compound & space group & theory & result \\
\hline
NbSn & R$\bar{3}$m, No. 166 & DFT-r2SCAN & volume 20 Å³/atom \\
ZrTiIr2 & P4/mmm & DFT-r2SCAN & mean Bader charge (Zr) 1.56 e; mean Bader charge (Ti) 1.59 e; mean Bader charge (Ir) -1.57 e \\
IrNi$_{6}$ & R$\bar{3}$m, No. 166 & PBEsol+DMFT & largest lasting moment of a d shell in the paramagnet 0.351 μB; largest instantaneous moment of a d shell 1.050 μB; mass enhancement of the quasiparticles 2.255 \\
HfTaAl$_{2}$ & P4/mmm, No. 123 & DFT-r2SCAN & field gradient Vzz (Hf) 14.8 ×10²¹ V/m²; field gradient's asymmetry (Hf) 0.00; quadrupole coupling size (Hf) 1207 MHz; highest NQR line (Hf) 259 MHz; field gradient Vzz (Ta) 14.0 ×10²¹ V/m²; field gradient's asymmetry (Ta) 0.00 \\